Calculations on Ga2AlN3 (Cmc21, orthorhombic) with DFT-PBEsol (remark: without LO-TO splitting) yield a highest-frequency Γ mode without LO–TO splitting of 702 1/cm. With DFT-PBEsol, we obtain for In5AlAs6 (P-4m2, tetragonal) (remark: without LO-TO splitting) a highest-frequency Γ mode without LO–TO splitting of 337 1/cm. Calculations on C6H12MnO14P2 (P-1, triclinic) with r²SCAN+U+rVV10 (remark: without LO-TO splitting) yield a highest-frequency Γ mode without LO–TO splitting of 3642 1/cm. With r²SCAN+U, we obtain for BaFe3(PO4)3 (Imma, orthorhombic) (remark: without LO-TO splitting) a highest-frequency Γ mode without LO–TO splitting of 1098 1/cm.